First-principles data

r2SCAN with HSE06 band edges run on Cs3ZnH5 [I4/mcm], interstitial Zn (remark: further charges may be stable) finished: ZPL for capture of a valence-band hole (initial charge state -1) = 3.24 eV, reorganization energy for hole capture by the q = -1 defect = 0.48 eV, luminescence peak if a centre of charge -1 captures a hole radiatively = 2.76 eV, emission FWHM at 300 K for hole capture in charge state -1 = 0.50 eV
r²SCAN run on HfFe2B2 [I4/mmm] finished: Fe-site μ_spin magnitude (incl. SOC) = 2.08 μB, net spin moment with SOC = 3.97 μB per formula unit
r2SCAN + SOC run on Ti2IrAl3 [P63/mmc] finished: Ti orbital magnetic moment (spin quantization axis along a) = -0.009 μB
r2SCAN+D3(BJ) run on rhombohedral ordered Sc2Se1.5Te1.5 [R-3m] finished: electron effective mass m* = 0.60 m_e
r2SCAN and r2SCAN+rVV10 run on Zn2SnSe4 [I-4] (remark: signs depend on the cell's orientation) finished: optical-phonon contribution to the Pockels tensor element r41 = 0.42 pm/V, optical-phonon contribution to the Pockels tensor element r63 = 0.31 pm/V, optical-phonon contribution to the Pockels tensor element r51 = 0.58 pm/V, optical-phonon contribution to the Pockels tensor element r13 = 0.14 pm/V
r²SCAN run on NbCo2B2 [I4/mmm] finished: unscreened plasma energy of the conduction electrons = 5.45 eV, lowest bare plasma energy over all polarisations = 4.43 eV, lowest plasmon energy ħω_pl = 21.39 eV, plasmonic figure of merit −ε′/ε″ at 633 nm = 0.08, solar-weighted absorptance of an optically thick sample = 39 %, T_vis of a 10 nm film = 23 %
r2SCAN+rVV10 run on monoclinic RhAsS4 [C2/m] finished: electron effective mass m* = 0.54 m_e
r²SCAN run on tetragonal MgHfPd4Zn2 [P4/mmm] finished: resistivity–mean free path product along the worst axis = 22.7 ×10⁻¹⁶ Ω m²
TASK run on trigonal ordered Hg0.125Zn0.875Se [P3m1], on the lattice of HgZn7S8 finished: calculated bandgap energy = 1.95 eV
r2SCAN with HSE06 band edges run on W5Si3 on c-BN(110) (remark: this method failed its lab check) finished: n-type Schottky barrier = 3.15 eV, p-type Schottky barrier = 2.63 eV
r²SCAN run on CoB [Pnma] finished: single-crystal elastic constant C11 = 447 GPa, single-crystal elastic constant C12 = 238 GPa, single-crystal elastic constant C13 = 234 GPa, single-crystal elastic constant C22 = 527 GPa, single-crystal elastic constant C23 = 234 GPa, single-crystal elastic constant C33 = 567 GPa
r²SCAN run on carbon impurity on the Si site at a graded Si(111)/SiO2 interface, 1.95×10¹⁴ per cm² (remark: an idealized interface; this method failed its lab check) finished: E(impurity at interface) − E(impurity in bulk Si) = -0.39 eV, upward shift of the SiO2 band edges relative to silicon caused by the dopant = -0.05 eV
r²SCAN run on tetragonal TiMo2 [I4/mmm] finished: charge-current spin polarization Pj (majority spin positive) = 0.00 %, min. plasma freq. over all directions = 4.25 eV, largest principal plasma frequency = 6.84 eV, ρ × λ = 7.8 10⁻¹⁶ Ω m², minimum ρλ over the transport axes = 6.2 10⁻¹⁶ Ω m², resistivity–mean free path product along the least favorable axis = 15.7 10⁻¹⁶ Ω m²
PET-OMat-S (machine-learned potential) run on Nb3MoAl2B2 [P3m1] finished: isotropic shear modulus μ (Hill approximation) = 94.78 GPa, E_Hill = 236.4 GPa, elastic stiffness c11 = 259.4 GPa, elastic stiffness c12 = 95.57 GPa, elastic stiffness c13 = 108.3 GPa, elastic stiffness c33 = 261.0 GPa
r2SCAN + SOC run on chalcopyrite Ga0.5Al0.5As, electrons in the conduction band finished: thermoelectric power at 900 K and a carrier density of 1e+18 cm⁻³ = -693 μV K⁻¹, thermoelectric power at 900 K and a carrier density of 1e+19 cm⁻³ = -495 μV K⁻¹, thermoelectric power at 900 K and a carrier density of 1e+20 cm⁻³ = -302 μV K⁻¹, thermoelectric power at 900 K and a carrier density of 1e+21 cm⁻³ = -136 μV K⁻¹
HSE06 run on La31IrO48 [R-3] finished: V/N = 18.0 Å³/atom